According to r²SCAN+rVV10, K3CuP2S7 (P2_1/c, no. 14) has a mean Bader basin volume (K) of 21.4 Å³, a mean Bader basin volume (Cu) of 16.8 Å³, a mean Bader basin volume (P) of 10.3 Å³ and a mean Bader basin volume (S) of 31.1 Å³.

At the DFT-r2SCAN level, NbRh (P2/m, no. 10) shows a mean Bader basin volume (Nb) of 13.6 Å³ and a mean Bader basin volume (Rh) of 17.7 Å³.